Computed values

Y3Mg2Pd2 in Cmmm by r2SCAN meta-GGA → plasma frequency 3.43 eV, rms Fermi velocity 4.37 ×10⁵ m/s, resistivity times mean free path 19.9 ×10⁻¹⁶ Ω m², lowest plasma frequency 2.92 eV, highest plasma frequency 3.87 eV, resistivity times mean free path along best axis 15.7 ×10⁻¹⁶ Ω m²
Pd3Te2 in #155 by r2SCAN meta-GGA → reflectance (450 nm) 51 %, reflectance (550 nm) 62 %, reflectance (633 nm) 55 %, reflectance (650 nm) 57 %
SrLa2Ni4Ga2 in #12 by r2SCAN meta-GGA → resistivity times mean free path along worst axis 28.4 ×10⁻¹⁶ Ω m²
Sr2PdSn3 in #8 by r2SCAN meta-GGA → permittivity at 633 nm (ε1) 3.7, permittivity at 633 nm (ε2) 22
SnSiC in #164, in the unit cell of GeSiC by HSE06 hybrid DFT → computed band gap 0.0 eV
AuPS2 in #8, +2.4% strain applied along the [001] axis by DD-RSH-CAM+SOC → computed smallest direct gap 1.100 eV
Mg4AuIn in #47 by r2SCAN meta-GGA (remark: metallic, and in good metals electrons carry most of the heat) → bulk over shear modulus 1.76, longitudinal sound speed 3.92 km/s, transverse sound speed 2.23 km/s, mean sound speed 2.48 km/s, Debye temperature 262 K, minimum lattice thermal conductivity 0.59 W/(m K)
Y2NiAs2 in P63/mmc, (0001) surface, ending in half a plane of Y over NiAs by r2SCAN meta-GGA → work function 2.2 eV
C11H14N2OS in #2 by r²SCAN+rVV10 → elastic constant (C45) 1.6 GPa, elastic constant (C46) -2.1 GPa, elastic constant (C56) 1.2 GPa
Ge3Te2Se in #164 by r²SCAN+rVV10 → energy of formation -0.1 eV per atom
C6H14Se5 in #5, under an applied pressure of 3 GPa by r²SCAN+D3(BJ) → volume 11 Å³ per atom
Rb2PtAuO4 in Amm2 by r2SCAN meta-GGA → sizes of spin moments (with spin-orbit coupling, Pt) 0.31 μB